Simulation summary

Within DFT (r2SCAN), Ni3Pt4Ga2 in C2/m is found to have a Vzz(Ga) of -2.40 ×10²¹ V/m², a ηQ(Ga) of 0.84, an absolute value of eQV_zz/h at the gallium nucleus of 9.93 MHz and a highest-frequency Ga NQR line of 5.52 MHz. Bi2GeSe4 in R-3m was studied in G0W0 from HSE06 with spin-orbit coupling, where its E_inv (G0W0, negative for inverted bands) equals 0.48 eV and its energy margin of the class assignment at the G0W0 level equals 0.48 eV. Within DFT (r2SCAN), a double perovskite Ca3WO6(0 0 1) slab (O-terminated, with Ca beneath and, on the other side, O-terminated, with O and CaW beneath) is found to have a mean surface energy γ of 1.13 J/m², an energy of filled surface states above the top of the valence band of 0.61 eV and a mean surface stress (fxx + fyy)/2 (tension positive) of 0.3 N/m. EuMoF6 in R-3 was studied in r2SCAN+U, where its ratio of absorption cross-section to particle volume for a small sphere suspended in water at wavelengths of 400 to 700 nm equals 0.01 μm²/μm³ and its ratio of absorption cross-section to particle volume for a small sphere suspended in water at wavelengths of 700 to 1350 nm equals 0.46 μm²/μm³. Au2HgSnS3Te in Cm was studied in PET-MAD-S 1.6 (machine-learned potential), where its min. optical phonon freq. at Γ (imag. as negative) equals 25.36 cm⁻¹. Within MACE-MPA-0 (machine-learned potential), BaZnSb2 in I4/mmm is found to have an atomic volume of 31 Å^3/atom. Within DFT (r2SCAN), β1-Cu3Al is found to have a resistivity temperature coefficient α at 300 K of 0.36 % per K, an electrical resistivity at 77 K of 0.81 μΩ cm, a 300 K resistivity of a 8 nm line along the most conductive of the three axes of 12 μΩ cm, a current-weighted carrier mean free path ℓ (300 K) of 17 nm, a Drude scattering time τ at 300 K of 13 fs and an electronic part of the thermal conductivity at 300 K derived from the electrical resistivity via the W–F law of 170 W m-1 K-1. HfGeO4 in I4_1/a was studied in G0W0 with the Bethe-Salpeter equation (from r2SCAN), where its lowest zero-momentum exciton energy EX (G0W0/BSE) equals 6.42 eV and its calculated exciton binding energy included in the optical gap equals 0.55 eV. C13H10BrNO in P-1 was studied in r2SCAN+rVV10, where its per-atom electron population of the occupied C(2p) states equals 2.8, its occupied C 2p band center relative to the valence band maximum equals -4.73 eV, its per-atom electron population of the occupied H(1s) states equals 0.7, its occupied H 1s band center relative to the valence band maximum equals -5.89 eV, its per-atom electron population of the occupied O(2p) states equals 4.7 and its occupied O 2p band center relative to the valence band maximum equals -3.11 eV. a Ge3Te4(0001) slab in R-3m was studied in r2SCAN+rVV10, where its work function Φ equals 4.9 eV. Within r2SCAN with hybrid band edges, the amorphous Nb0.6Hf0.4O1.97N0.22–GaN interface (remark: a learned potential made the glass) is found to have a valence band discontinuity (barrier for holes) of 0.557 eV. Tl5Hg2I4Br5 in I4/mcm was studied in r2SCAN+rVV10, where its hole effective mass in the ab plane equals 1.6 mₑ and its mh* along c equals 2.5 mₑ.